First-principles data

compound	symmetry	case	method	upper edge divided by lower edge of the lowest-frequency gap in the r2SCAN phonon spectrum (set to 1 without a gap)	r2SCAN-calculated energy of zero-point motion [meV per atom]	entropy of lattice vibrations at 298 K at the r2SCAN level [J/(mol K)]	average vibrational frequency of Cu (r2SCAN) [1/cm]	⟨F⟩_Cu (r²SCAN) [N/m]	square root of the one-axis MSD of copper atoms at 0 K calculated with the r²SCAN functional [angstrom]
delafossite CuRhO2	R-3m	element: Cu	r2SCAN, harmonic	1.23	69.1	79.2	165	174	0.0485